First-principles data

| Crystal | Space group | Method | Result |
|---|---|---|---|
| monoclinic InPaBr6 | C2/m, monoclinic | r²SCAN+rVV10 | energy above the convex hull 32 meV/atom; E_coh 3.67 eV/atom; crystallographic density D_x 4.68 g/cm3; formation energy E_f calculated with spin–orbit coupling (SOC) -1.380 eV/atom |
| trigonal Ba3P6O6N8 | P-3, trigonal | r2SCAN | energy above the convex hull 0.0 meV/atom; E_coh 5.35 eV/atom; crystallographic density D_x 4.43 g/cm3 |
| cubic Yb4Al6PoO12 | I-43m, cubic | r2SCAN | energy above the convex hull 9 meV/atom; E_coh 6.00 eV/atom; crystallographic density D_x 5.37 g/cm3; formation energy E_f calculated with spin–orbit coupling (SOC) -3.109 eV/atom |
| trigonal BaV2O6 | P-31m, trigonal | r2SCAN | energy above the convex hull 94 meV/atom; E_coh 5.91 eV/atom; crystallographic density D_x 4.54 g/cm3 |